Calculated properties

KMnCl3 [P21/m]
functional: MACE-MPA-0 (machine-learned potential)
remark: not the ground state
unit cell volume: 323.3 Å³
number of atoms in the cell: 10

LaBrCl [I4mm]
functional: r2SCAN+rVV10
conventional cell volume: 161.6 Å³
number of atoms in the cell: 6

Y2CBr2 [R-3m]
functional: PET-MAD-S 1.6+D3(BJ) (machine-learned potential)
volume of the conventional unit cell (hexagonal axes): 354.9 Å³
number of formula units Z: 3
volume per atom: 23.66 Å³

Zr3HfO8 [R-3m]
functional: PET-OMat-S (machine-learned potential)
volume of the conventional unit cell (hexagonal axes): 399.4 Å³
number of atoms in the cell: 36

high-pressure clinoenstatite (MgSiO3)
functional: r²SCAN
cell volume V (Z = 8): 403.6 Å³
volume per atom: 10.09 Å³

Cd2Zn4STe5 [Cm]
functional: Stillinger-Weber (force field)
unit cell volume: 686.5 Å³
number of formula units Z: 2

Cd5Hg2Se7 [R3m]
functional: PBEsol
unit-cell volume (hexagonal axes, Z = 3): 1195 Å³
volume per atom: 28.46 Å³

MgZn2As2 [I41/acd]
functional: r2SCAN+rVV10
volume of the unit cell (Z = 32): 3366 Å³

NiCo2Se4 [C2/m]
functional: PET-OMat-S (machine-learned potential)
cell volume (14 atoms): 230.9 Å³

Sc4GeP2 [Cmcm]
functional: r²SCAN
cell volume: 571.5 Å³
number of atoms in the cell: 28

ScWGe2 [Cmmm]
functional: r²SCAN
volume of the unit cell: 829.0 Å³
number of atoms in the cell: 48

rhodochrosite (MnCO3) [R-3c]
functional: r²SCAN
remark: not the ground state
unit cell volume (hexagonal axes, Z = 6): 307.6 Å³
volume per atom: 10.25 Å³

rutile SnO2 [P42/mnm]
functional: MACE-MPA-0 (machine-learned potential)
volume of the conventional unit cell: 75.20 Å³
number of atoms in the cell: 6

In3BAs3Bi [Amm2]
functional: PET-OMat-S (machine-learned potential)
cell volume (Z = 2): 397.0 Å³

SiSn [P-3m1]
functional: HSE06
volume of the unit cell: 215.8 Å³
number of formula units Z: 4
volume per atom: 26.98 Å³

Ti5Pt3Ni2Ge5 [C2]
functional: PBEsol
conventional cell volume: 486.3 Å³
number of formula units Z: 2
volume per atom: 16.21 Å³

Fe5B6 [Cmmm]
functional: r²SCAN
unit cell volume (22 atoms): 173.1 Å³

TlCdO2Cl [R-3m]
functional: r2SCAN+rVV10
unit cell volume (hexagonal axes, 30 atoms): 543.9 Å³
volume per atom: 18.13 Å³

La2CoAg [R-3m]
functional: r²SCAN
cell volume (hexagonal axes, 12 atoms): 324.0 Å³
volume per atom: 27.00 Å³

orthorhombic Ca2Si
functional: SevenNet-0+D3(BJ) (machine-learned potential)
unit cell volume: 315.3 Å³
number of atoms in the cell: 12

Sr [Fm-3m]
functional: PBE
unit cell volume (4 atoms): 219.0 Å³
volume per atom: 54.74 Å³

quartz (SiO2) [P3121]
functional: PBE+D3(BJ)
cell volume (9 atoms): 113.9 Å³
volume per atom: 12.66 Å³

Sc2IrNi2Pt [P-1]
functional: PET-OMat-S (machine-learned potential)
conventional cell volume: 92.47 Å³
number of formula units Z: 1
volume per atom: 15.41 Å³

LaZnInGa2 [Imm2]
functional: r2SCAN+SOC
unit cell volume: 214.8 Å³
number of formula units Z: 2
volume per atom: 21.48 Å³

CuCdGeO4 [P21/c]
functional: HSE06
unit cell volume: 353.9 Å³
number of formula units Z: 4
volume per atom: 12.64 Å³

In5AlN6 [R3]
functional: MACE-MPA-0 (machine-learned potential)
volume of the conventional unit cell (hexagonal axes): 541.9 Å³
number of formula units Z: 3

In3Au3AlAs7 [R3m]
functional: PBEsol
unit-cell volume (hexagonal axes): 1065 Å³
number of atoms in the cell: 42
volume per atom: 25.36 Å³

MnGeO3 [Pbca]
functional: PBE0
cell volume: 988.0 Å³
number of formula units Z: 16
volume per atom: 12.35 Å³

Cs2Pd9Ge2Si2 [P-62m]
functional: r²SCAN
unit-cell volume: 321.0 Å³
number of atoms in the cell: 15

Ir2Rh4Al3Sn3 [Pmmm]
functional: r²SCAN
volume of the conventional unit cell: 182.0 Å³
number of atoms in the cell: 12
volume per atom: 15.16 Å³

double perovskite Cs2NaLaCl6
functional: PET-OMat-S (machine-learned potential)
volume of the unit cell: 1390 Å³
number of formula units Z: 4
volume per atom: 34.76 Å³

Sb2Te2SeS [P-1]
functional: optB86b-vdW
volume of the unit cell (12 atoms): 353.1 Å³